triclinic MoP4O12 in No. 2 | r2SCAN+U | average molybdenum spin moment with its induced spin polarisation included 2 μB
monoclinic NaPdS2O8 in No. 12 | r2SCAN | average palladium spin moment with its induced spin polarisation included 1 μB
tetragonal Cr2Cs3Br7 in No. 139 | r2SCAN | average chromium spin moment with its induced spin polarisation included 3.99 μB
trigonal OsCoRaO6 in No. 149 | r2SCAN+U | average osmium spin moment with its induced spin polarisation included 1 μB
CsCoScSe3 in Cmcm | r2SCAN | average cobalt spin moment with its induced spin polarisation included 2.8 μB
tetragonal RuLiCl2F4 in No. 113 | r2SCAN+rVV10 | average ruthenium spin moment with its induced spin polarisation included 3 μB